Computed values

Formula; Symmetry; Case; Method; Seebeck coefficient at 900 K (doping 1e+18 per cm³) [μV/K]; Seebeck coefficient at 900 K (doping 1e+19 per cm³) [μV/K]; Seebeck coefficient at 900 K (doping 1e+20 per cm³) [μV/K]; Seebeck coefficient at 900 K (doping 1e+21 per cm³) [μV/K]
rock-salt CaTe; Fm-3m; electrons; r2SCAN+SOC; -631; -433; -241; -86